Simulation summary

compound; space group; functional; result
orthorhombic MgNiO4Zn2; No. 65; r2SCAN meta-GGA; "cell volume (16 atoms) 151.4 Å³; volume per atom 9.460 Å³"
orthorhombic Au2Na3Sn; No. 42; r2SCAN meta-GGA; "unit cell volume 559.2 Å³; number of atoms in the cell 24"
rhombohedral Ta2W3; No. 166; r2SCAN meta-GGA; "volume of the conventional unit cell (hexagonal axes, 15 atoms) 249.4 Å³; volume per atom 16.63 Å³"
VO; Cmcm; r2SCAN meta-GGA; cell volume V (16 atoms) 155.8 Å³
monoclinic Be2Cd5S8Zn; No. 5; HSE06 hybrid DFT; "unit cell volume 685.3 Å³; number of atoms in the cell 32; volume per atom 21.41 Å³"
tetragonal RuTa3; No. 123; DFT (PBEsol); volume of the conventional unit cell (4 atoms) 66.17 Å³
triclinic Li4MnNbO12W2; No. 1; r²SCAN+U; unit cell volume (Z = 1) 204.2 Å³
La3YSc2Se3S3; Cm; PET-OMAD-S (machine-learned potential); "unit-cell volume 541.2 Å³; number of formula units Z 2; volume per atom 22.55 Å³"
tetragonal In3LiRh4; No. 139; r2SCAN meta-GGA; "unit cell volume (Z = 2) 249.8 Å³; volume per atom 15.61 Å³"
hexagonal iron germanium telluride; No. 194; rVV10; cell volume (12 atoms) 238.5 Å³
IrRh2Co2Cu3; Fmmm; MACE-MPA-0 (machine-learned potential); "volume of the conventional unit cell 409.7 Å³; number of formula units Z 4"
beta-hafnium chloronitride; -; r²SCAN+rVV10; conventional cell volume (hexagonal axes, 18 atoms) 304.6 Å³